{"formula": "chalcopyrite ZnSiAs₂", "sg": "I4̄2d", "xc": "r2SCAN", "specific heat c at room temperature [J g⁻¹ K⁻¹]": 0.371}
{"formula": "tetragonal MgTi₂O₄", "sg": "I4₁/a", "xc": "r2SCAN+U", "specific heat c at room temperature [J g⁻¹ K⁻¹]": 0.717}